DFT results

DFT-r2SCAN predicts that NbTiC₂ (R-3m) has a wavelength (dip in reflectance) of 610 nm and a reflectance (dip in reflectance) of 33 %. r2SCAN+rVV10 gives TlSe-type In₀.₅Ga₀.₅Se a wavelength (dip in reflectance) of 700 nm and a reflectance (dip in reflectance) of 29 %. DFT-r2SCAN predicts that InIr₃Sc₂ (P-3m1) has a wavelength (dip in reflectance) of 410 nm and a reflectance (dip in reflectance) of 35 %. DFT-r2SCAN gives NbMnRuSn (F-43m) a wavelength (dip in reflectance) of 700 nm and a reflectance (dip in reflectance) of 48 %. DFT-r2SCAN gives Y4Pd2In5 (P2/m) a wavelength (dip in reflectance) of 410 nm and a reflectance (dip in reflectance) of 46 %. DFT-r2SCAN gives Al₄Ir₂RuLa (R-3m) a wavelength (dip in reflectance) of 560 nm and a reflectance (dip in reflectance) of 42 %. DFT-r2SCAN gives Ir₂RhNiLa₆ (R3) a wavelength (dip in reflectance) of 650 nm and a reflectance (dip in reflectance) of 46 %. DFT-r2SCAN gives ZnTi₈C₄ (C2/m) a wavelength (dip in reflectance) of 460 nm and a reflectance (dip in reflectance) of 40 %. DFT-r2SCAN gives Sn₂Ru₃Sc₃Si (P-62m) a wavelength (dip in reflectance) of 540 nm and a reflectance (dip in reflectance) of 46 %. DFT-r2SCAN predicts that Cu₄MgSb₂ (P4₂/mnm) has a wavelength (dip in reflectance) of 440 nm and a reflectance (dip in reflectance) of 51 %. DFT-r2SCAN gives Sn₂Ag₄Ca₃ (C2/m) a wavelength (dip in reflectance) of 700 nm and a reflectance (dip in reflectance) of 53 %. DFT-r2SCAN gives CrFe₂Ge (F-43m) a wavelength (dip in reflectance) of 480 nm and a reflectance (dip in reflectance) of 44 %. DFT-r2SCAN predicts that Al₂ZnBa (R3m) has a wavelength (dip in reflectance) of 460 nm and a reflectance (dip in reflectance) of 48 %. DFT-r2SCAN predicts that titanium(II) telluride (TiTe) (P-6m2) has a wavelength (dip in reflectance) of 540 nm and a reflectance (dip in reflectance) of 42 %. DFT-r2SCAN gives GaZnAuPd (F-43m) a wavelength (dip in reflectance) of 560 nm and a reflectance (dip in reflectance) of 38 %. DFT-r2SCAN gives InHf₂B (R-3m) a wavelength (dip in reflectance) of 600 nm and a reflectance (dip in reflectance) of 46 %. DFT-r2SCAN gives Zn₃AgCuLa (P-6m2) a wavelength (dip in reflectance) of 600 nm and a reflectance (dip in reflectance) of 56 %. DFT-r2SCAN gives ordered Y₂Mg₀.₅Zn₀.₅Ag (R-3m) a wavelength (dip in reflectance) of 470 nm and a reflectance (dip in reflectance) of 41 %. DFT-r2SCAN gives Ni₉Ti₂Hf (P4/mmm) a wavelength (dip in reflectance) of 510 nm and a reflectance (dip in reflectance) of 62 %. DFT-r2SCAN predicts that GaTi₄C₂Se (P-6m2) has a wavelength (dip in reflectance) of 420 nm and a reflectance (dip in reflectance) of 39 %. DFT-r2SCAN predicts that SnPdSc (P-62m) has a wavelength (dip in reflectance) of 620 nm and a reflectance (dip in reflectance) of 50 %. DFT-r2SCAN gives Ga₆Ce (P4/nbm) a wavelength (dip in reflectance) of 660 nm and a reflectance (dip in reflectance) of 58 %. DFT-r2SCAN predicts that Tl₃AgBa₂ (Cm) has a wavelength (dip in reflectance) of 570 nm and a reflectance (dip in reflectance) of 54 %. DFT-r2SCAN predicts that ScY₂CaSe₄ (P2/m) has a wavelength (dip in reflectance) of 490 nm and a reflectance (dip in reflectance) of 4 %. DFT-r2SCAN gives Cr₂W₃V₂ (R-3m) a wavelength (dip in reflectance) of 400 nm and a reflectance (dip in reflectance) of 53 %. DFT-r2SCAN predicts that Zr₄ScSe₈ (R-3m) has a wavelength (dip in reflectance) of 400 nm and a reflectance (dip in reflectance) of 20 %. DFT-r2SCAN gives InPt₆Sc₅ (Immm) a wavelength (dip in reflectance) of 420 nm and a reflectance (dip in reflectance) of 25 %. DFT-r2SCAN gives Ag₅RhMg₆ (Immm) a wavelength (dip in reflectance) of 550 nm and a reflectance (dip in reflectance) of 62 %. DFT-r2SCAN gives Rh₂Te₃ (R-3c) a wavelength (dip in reflectance) of 670 nm and a reflectance (dip in reflectance) of 47 %. DFT-r2SCAN predicts that PtAlSn (F-43m) has a wavelength (dip in reflectance) of 540 nm and a reflectance (dip in reflectance) of 25 %. DFT-r2SCAN gives Co₄Mn₃As (I4/mmm) a wavelength (dip in reflectance) of 750 nm and a reflectance (dip in reflectance) of 39 %. DFT-r2SCAN gives Al₅AgLa₂ (Cmcm) a wavelength (dip in reflectance) of 500 nm and a reflectance (dip in reflectance) of 57 %.